Calculations on TiVMn2 (space group P4/mmm) with r2SCAN yield a magnitude of the V quadrupole coupling constant of 0.830 MHz, a highest nuclear quadrupole resonance frequency of vanadium of 0.178 MHz, a principal EFG component Vzz at the Mn site of 0.33 ×10²¹ V/m², an electric field gradient asymmetry η at the manganese nucleus of 0.00, a magnitude of the Mn quadrupole coupling constant of 2.63 MHz and a highest nuclear quadrupole resonance frequency of manganese of 0.788 MHz.
With r2SCAN, we obtain for GaAuBa (space group P2₁3) a magnitude of the Ga quadrupole coupling constant of 36.0 MHz and a highest nuclear quadrupole resonance frequency of gallium of 18.0 MHz.
Calculations on CsRuS₂O₈ (space group C2/m) with r2SCAN yield a magnitude of the Ru quadrupole coupling constant of 186 MHz, a highest nuclear quadrupole resonance frequency of ruthenium of 52.3 MHz, a principal EFG component Vzz at the S site of -2.44 ×10²¹ V/m², an electric field gradient asymmetry η at the sulfur nucleus of 0.10, a magnitude of the S quadrupole coupling constant of 4.10 MHz and a highest nuclear quadrupole resonance frequency of sulfur of 2.05 MHz.
With r2SCAN, we obtain for ScCu₃Ba₄O₉ (space group Pm3̄n) a magnitude of the Cu quadrupole coupling constant of 25.3 MHz, a highest nuclear quadrupole resonance frequency of copper of 12.8 MHz and a principal EFG component Vzz at the Sc site of 0.00 ×10²¹ V/m².
Calculations on NiLa₂P₂ (space group P6₃/mmc) with r2SCAN yield a magnitude of the Ni quadrupole coupling constant of 27.0 MHz and a highest nuclear quadrupole resonance frequency of nickel of 13.5 MHz.
Calculations on ReCsBr₄ (space group Pbca) with r2SCAN+rVV10 yield a magnitude of the Re quadrupole coupling constant of 2006 MHz and a highest nuclear quadrupole resonance frequency of rhenium of 602 MHz.
Calculations on Sn₂RuSr (space group P2₁/m) with r2SCAN yield a magnitude of the Ru quadrupole coupling constant of 32.8 MHz and a highest nuclear quadrupole resonance frequency of ruthenium of 9.32 MHz.
With r2SCAN, we obtain for K2ScTe3O12 (space group R-3m) a magnitude of the Sc quadrupole coupling constant of 1.07 MHz, a highest nuclear quadrupole resonance frequency of scandium of 0.229 MHz, a principal EFG component Vzz at the Te site of -22.8 ×10²¹ V/m² and an electric field gradient asymmetry η at the tellurium nucleus of 0.19.
With r2SCAN, we obtain for Ni₃MgLa₂P₄ (space group P4̄m2) a magnitude of the Mg quadrupole coupling constant of 0.383 MHz and a highest nuclear quadrupole resonance frequency of magnesium of 0.115 MHz.
Calculations on IrNiSr₂O₆ (space group P2₁/c) with r2SCAN+U yield a magnitude of the Ni quadrupole coupling constant of 0.716 MHz and a highest nuclear quadrupole resonance frequency of nickel of 0.392 MHz.
With r2SCAN, we obtain for MoInBiO₆ (space group P3̄1c) a magnitude of the In quadrupole coupling constant of 88.9 MHz, a highest nuclear quadrupole resonance frequency of indium of 14.8 MHz, a principal EFG component Vzz at the Mo site of 2.71 ×10²¹ V/m², an electric field gradient asymmetry η at the molybdenum nucleus of 0.00, a magnitude of the Mo quadrupole coupling constant of 1.44 MHz and a highest nuclear quadrupole resonance frequency of molybdenum of 0.432 MHz.
With r2SCAN+U, we obtain for Ba2BiPuO6 (space group C2/m) a magnitude of the Bi quadrupole coupling constant of 18.9 MHz and a highest nuclear quadrupole resonance frequency of bismuth of 3.15 MHz.
With r2SCAN+U, we obtain for RbCoS₂O₈ (space group P1̄) a magnitude of the Co quadrupole coupling constant of 181 MHz, a highest nuclear quadrupole resonance frequency of cobalt of 38.7 MHz, a principal EFG component Vzz at the S site of -2.97 ×10²¹ V/m², an electric field gradient asymmetry η at the sulfur nucleus of 0.61, a magnitude of the S quadrupole coupling constant of 4.98 MHz and a highest nuclear quadrupole resonance frequency of sulfur of 2.64 MHz.
Calculations on ScNaK₂I₆ (space group R3) with r2SCAN+rVV10 yield a magnitude of the Sc quadrupole coupling constant of 0.689 MHz and a highest nuclear quadrupole resonance frequency of scandium of 0.148 MHz.
Calculations on Ca₂Sr₃P₃ (space group P6₃/mcm) with r2SCAN+rVV10 yield a magnitude of the Ca quadrupole coupling constant of 0.322 MHz, a highest nuclear quadrupole resonance frequency of calcium of 0.069 MHz, a principal EFG component Vzz at the P site of -3.00 ×10²¹ V/m² and an electric field gradient asymmetry η at the phosphorus nucleus of 0.05.
With r2SCAN, we obtain for Ga₃ZnAu₄La₂ (space group P4̄m2) a magnitude of the Zn quadrupole coupling constant of 0.842 MHz and a highest nuclear quadrupole resonance frequency of zinc of 0.253 MHz.
With r2SCAN, we obtain for InPtSr₂O₆ (space group P2₁/c) a magnitude of the In quadrupole coupling constant of 15.6 MHz and a highest nuclear quadrupole resonance frequency of indium of 2.44 MHz.
With r2SCAN, we obtain for ScHf2AgN (space group P4/mmm) a magnitude of the Hf quadrupole coupling constant of 2861 MHz, a highest nuclear quadrupole resonance frequency of hafnium of 608 MHz, a principal EFG component Vzz at the Ag site of -0.64 ×10²¹ V/m², an electric field gradient asymmetry η at the silver nucleus of 0.00, a principal EFG component Vzz at the N site of 0.36 ×10²¹ V/m² and an electric field gradient asymmetry η at the nitrogen nucleus of 0.00.
With r2SCAN, we obtain for CsK2F3 (space group P-3m1) a magnitude of the K quadrupole coupling constant of 1.64 MHz and a highest nuclear quadrupole resonance frequency of potassium of 0.819 MHz.
Calculations on InZn₈Ni₄ (space group I4/mmm) with r2SCAN yield a magnitude of the In quadrupole coupling constant of 82.6 MHz and a highest nuclear quadrupole resonance frequency of indium of 13.8 MHz.
Calculations on Ba₆As₃IBr₂ (space group C2/m) with r2SCAN+rVV10 yield a magnitude of the Br quadrupole coupling constant of 10.7 MHz and a highest nuclear quadrupole resonance frequency of bromine of 5.41 MHz.
With r2SCAN, we obtain for ZnLa₃Ge (space group P1̄) a magnitude of the Ge quadrupole coupling constant of 13.9 MHz and a highest nuclear quadrupole resonance frequency of germanium of 2.30 MHz.
Calculations on MgZrGe (space group Pnma) with r2SCAN yield a magnitude of the Zr quadrupole coupling constant of 7.50 MHz, a highest nuclear quadrupole resonance frequency of zirconium of 2.02 MHz, a principal EFG component Vzz at the Ge site of 6.47 ×10²¹ V/m², an electric field gradient asymmetry η at the germanium nucleus of 0.43, a magnitude of the Ge quadrupole coupling constant of 30.7 MHz and a highest nuclear quadrupole resonance frequency of germanium of 5.03 MHz.
Calculations on NbTa₁₄Hf (space group Cmmm) with r2SCAN yield a magnitude of the Nb quadrupole coupling constant of 13.5 MHz and a highest nuclear quadrupole resonance frequency of niobium of 2.18 MHz.